DFT results

1. potassium lead tin phosphide K2PbSnP2 (space group P3m1, #156): r2SCAN meta-GGA volume of the conventional unit cell (6 atoms) 182.7 Å³, volume per atom 30.45 Å³
2. CFN (space group I4mm, #107): rVV10 (remark: doubtful: two programs disagree under rVV10) volume of the conventional unit cell (Z = 2) 95.00 Å³
3. Ge5Si2C3 (space group R3m, #160): GFN1-xTB (tight binding) volume of the conventional unit cell (hexagonal axes) 493.5 Å³, number of formula units Z 3
4. lutetium yttrium gallium nitride Lu3Y2GaN6 (space group P-6m2, #187): DFT (PBEsol) volume of the conventional unit cell 182.8 Å³, number of formula units Z 1
5. Ti4RuCo4Ni (space group P4/mmm): DFT (PBEsol) volume of the conventional unit cell (Z = 1) 123.9 Å³
6. Li2NiCu9 intermetallic (space group P-3m1, #164): HSE06 hybrid DFT volume of the conventional unit cell (Z = 1) 142.9 Å³
7. PtGeSe (space group P213): HSE06 hybrid DFT volume of the conventional unit cell 219.3 Å³, number of atoms in the cell 12
8. Hg2ZnSeTe2 (space group Imm2, #44): HSE06 hybrid DFT volume of the conventional unit cell (12 atoms) 372.1 Å³, volume per atom 31.01 Å³
9. ordered Hf0.5Ti0.5N (space group P-6m2, #187): DFT (PBE) volume of the conventional unit cell (4 atoms) 42.79 Å³, volume per atom 10.70 Å³
10. ordered Si0.5Ge2.5N4 (space group I-4, #82): PET-OMAD-S+D3(BJ) (machine-learned potential) volume of the conventional unit cell (28 atoms) 303.2 Å³, volume per atom 10.83 Å³
11. Pd4AsN7 (space group R3, #146): PET-MAD-S 1.6 (machine-learned potential) volume of the conventional unit cell (hexagonal axes) 434.5 Å³, number of formula units Z 3, volume per atom 12.07 Å³
12. lithium calcium lead chloride Li2CaPbCl6 (space group R3, #146): PET-OMAD-S (machine-learned potential) volume of the conventional unit cell (hexagonal axes, Z = 3) 701.4 Å³
13. PbGe2Si5 (space group P3m1, #156): PET-OMat-S (machine-learned potential) volume of the conventional unit cell 187.1 Å³, number of atoms in the cell 8
14. LaIn2SbTe6 (space group Pm, #6): DFT-LDA volume of the conventional unit cell 349.8 Å³, number of formula units Z 1
15. Sr2La2MgMnO8 (space group P4/mmm): r2SCAN+U volume of the conventional unit cell 183.8 Å³, number of atoms in the cell 14
16. SnTi3C2Ge2 (space group Pmm2, #25): SOGGA volume of the conventional unit cell 141.4 Å³, number of atoms in the cell 8
17. Ta5NbC6 (space group P-3m1): DFT (PBE) volume of the conventional unit cell 134.6 Å³, number of formula units Z 1, volume per atom 11.22 Å³
18. lead tin sulfide PbSnS2 (space group Amm2, #38): r2SCAN meta-GGA volume of the conventional unit cell 204.1 Å³, number of formula units Z 2
19. MgGeSbAs (space group I212121, #24): DFT (PBEsol) volume of the conventional unit cell 441.6 Å³, number of atoms in the cell 16, volume per atom 27.60 Å³
20. KNbSe3 (space group R-3): DFT (PBEsol) volume of the conventional unit cell (hexagonal axes, 30 atoms) 838.8 Å³
21. YLuNBi (space group P4/nmm, #129): DFT (PBEsol) volume of the conventional unit cell 176.7 Å³, number of atoms in the cell 8
22. Mg4CuZn (space group I422): r2SCAN meta-GGA volume of the conventional unit cell (Z = 2) 222.2 Å³, volume per atom 18.52 Å³
23. TaNbMo intermetallic (space group Imma, #74): r2SCAN meta-GGA volume of the conventional unit cell 213.0 Å³, number of formula units Z 4, volume per atom 17.75 Å³
24. Sr4Ag intermetallic (space group Fdd2, #43): r2SCAN meta-GGA volume of the conventional unit cell (40 atoms) 1984 Å³, volume per atom 49.60 Å³
25. Sn4Ge2Se3Te3 (space group P2/m, #10): r2SCAN meta-GGA volume of the conventional unit cell 334.0 Å³, number of atoms in the cell 12
26. GeSiCSn (space group Pmm2, #25): RPBE volume of the conventional unit cell (Z = 1) 78.31 Å³, volume per atom 19.58 Å³
27. ScGaAl2 intermetallic (space group P4/mmm, #123): r2SCAN meta-GGA volume of the conventional unit cell 67.28 Å³, number of formula units Z 1, volume per atom 16.82 Å³
28. CrRh3 intermetallic (space group P63/mmc, #194): r2SCAN meta-GGA volume of the conventional unit cell 108.6 Å³, number of formula units Z 2, volume per atom 13.58 Å³
29. strontium palladium silicide Sr2PdSi (space group Amm2, #38): r2SCAN meta-GGA volume of the conventional unit cell 228.6 Å³, number of formula units Z 2, volume per atom 28.58 Å³
30. YLaPdCu intermetallic (space group F-43m, #216): DFT (PBEsol) volume of the conventional unit cell 353.2 Å³, number of atoms in the cell 16
31. IrCo2NiAl4 intermetallic (space group R-3m, #166): HSE06 hybrid DFT volume of the conventional unit cell (hexagonal axes, Z = 3) 297.5 Å³
32. strontium copper fluoride SrCuF4 (space group I4/mcm, #140): r2SCAN meta-GGA volume of the conventional unit cell (Z = 4) 339.4 Å³